r²SCAN predicts that Li2HgZnF8 in C2/m, No. 12 has a states at the Fermi level of 0.25 per eV per atom.
r²SCAN predicts that MgNbCoIr in F-43m, No. 216 has a states at the Fermi level of 0.41 per eV per atom.
r²SCAN gives scandium monoselenide in P63/mmc, No. 194 a states at the Fermi level of 0.45 per eV per atom.
r²SCAN predicts that RuGa in C2/m, No. 12 has a states at the Fermi level of 0.37 per eV per atom.
r2SCAN+rVV10 predicts that CaSn2As2 in R-3m, No. 166 has a states at the Fermi level of 0.060 per eV per atom.
r²SCAN predicts that Fe5Pt6Ge in Immm, No. 71 has a states at the Fermi level of 0.56 per eV per atom.
r²SCAN gives Y3ScC2Te2 in P3m1 a states at the Fermi level of 0.12 per eV per atom.
r2SCAN+rVV10 gives ZrVS4 in C2/m a states at the Fermi level of 0.29 per eV per atom.